First-principles data

Calculations on beryllium difluoride (BeF2) (I-42d, no. 122) with HSE yield a cell volume (Z = 4) of 160.8 Å³ and a volume per atom of 13.40 Å³.

With optB86b-vdW, we obtain for Ta2BS2 (P63/mmc, no. 194) a unit-cell volume of 166.2 Å³ and a number of formula units Z of 2.